tetragonal Al5P2AsBi2 (I-4m2) by r²SCAN -> volume of the unit cell 503.0 Å³, number of atoms in the cell 20
cubic CaCu7O12 (Im-3) by r²SCAN -> volume of the unit cell (40 atoms) 375.2 Å³
monoclinic C8H6CaO5 (P21/c) by r2SCAN+rVV10 -> volume of the unit cell 853.6 Å³, number of atoms in the cell 80
rock-salt europous oxide by r²SCAN -> volume of the unit cell (Z = 4) 128.6 Å³
FeAs4 (C2/m) by r²SCAN -> volume of the unit cell 181.1 Å³, number of atoms in the cell 10
defect chalcopyrite zinc indium telluride by r²SCAN -> volume of the unit cell (Z = 2) 481.0 Å³
rhombohedral TlScIn2F6 (R-3) by r²SCAN -> volume of the unit cell (hexagonal axes, Z = 3) 561.6 Å³, volume per atom 18.72 Å³
tetragonal Fe4Pd5 (I4/mmm) by r²SCAN -> volume of the unit cell (18 atoms) 251.1 Å³
rock-salt indium mononitride (Fm-3m) by PBE -> volume of the unit cell (8 atoms) 103.6 Å³, volume per atom 12.95 Å³
trigonal ZrSi5C3Ge3 (P3m1) by PBEsol -> volume of the unit cell (Z = 1) 193.0 Å³, volume per atom 16.08 Å³
trigonal PbSnP2 (P3m1) by PBE+D3(BJ) -> volume of the unit cell (Z = 1) 121.0 Å³, volume per atom 30.24 Å³
tetragonal MgCdZn2S4 (I-42m) by PET-OMAD-S (machine-learned potential) -> volume of the unit cell 341.0 Å³, number of formula units Z 2, volume per atom 21.31 Å³
Ag4AlGa3Te8 (P1) by PBEsol -> volume of the unit cell 461.7 Å³, number of formula units Z 1, volume per atom 28.86 Å³
trigonal CoNiSi (P3m1) by PBEsol -> volume of the unit cell (6 atoms) 62.56 Å³
Sc3MgH6 (R-3m) by r²SCAN -> volume of the unit cell (hexagonal axes, 30 atoms) 314.1 Å³, volume per atom 10.47 Å³
Mg2TiSnO6 (R3) by rigid-ion Morse (force field) -> volume of the unit cell (hexagonal axes) 330.0 Å³, number of formula units Z 3
AgTiTaO5 (C2/m) by r²SCAN -> volume of the unit cell (32 atoms) 477.1 Å³
rhombohedral MnAlH6 (R-3) by PET-OMat-S (machine-learned potential) -> volume of the unit cell (hexagonal axes, Z = 3) 192.4 Å³, volume per atom 8.016 Å³
tetragonal CaZnGa3 (I-4m2) by HSE06 -> volume of the unit cell 195.6 Å³, number of formula units Z 2
hexagonal Mn3IrH (P63/mmc) by r²SCAN -> volume of the unit cell 115.2 Å³, number of formula units Z 2
ZrRuTe (F-43m) by PET-OMat-S (machine-learned potential) -> volume of the unit cell 252.2 Å³, number of formula units Z 4
tetragonal Li2PbGeS4 (I-42m) by rev-vdW-DF2 -> volume of the unit cell (Z = 2) 343.5 Å³, volume per atom 21.47 Å³
monoclinic InGa3Al2As6 (Cm) by PBEsol -> volume of the unit cell (Z = 2) 567.1 Å³
hexagonal W2CSi (P-6m2) by PBEsol -> volume of the unit cell (Z = 1) 49.63 Å³
trigonal Ge4TeSSe6 (P3m1) by r2SCAN+rVV10 -> volume of the unit cell 280.0 Å³, number of formula units Z 1
monoclinic C6HBr2N3O6 (C2) by PBEsol+D3 -> volume of the unit cell (36 atoms) 483.2 Å³
rhombohedral MnHfBr6 (R-3) by HISS -> volume of the unit cell (hexagonal axes) 700.7 Å³, number of atoms in the cell 24
orthorhombic BaPdS2 (Cmcm) by r2SCANh -> volume of the unit cell (Z = 4) 413.1 Å³, volume per atom 25.82 Å³
delta-titanium(III) nitride by optB88-vdW -> volume of the unit cell 77.19 Å³, number of formula units Z 4
orthorhombic HfFeH2 (Cmmm) by PBE (remark: doubtful) -> volume of the unit cell 138.2 Å³, number of atoms in the cell 16
tetragonal IrPtNi2Al4 (I4mm) by MACE-MPA-0 (machine-learned potential) -> volume of the unit cell 212.5 Å³, number of atoms in the cell 16, volume per atom 13.28 Å³
α-tungsten(VI) chloride by SCAN -> volume of the unit cell (hexagonal axes, Z = 3) 558.4 Å³, volume per atom 26.59 Å³